Simulation summary

According to DFT (PBEsol), Sr4S2BrCl3 in Cm has a volume of the conventional unit cell of 601.6 Å³ and a number of atoms in the cell of 20.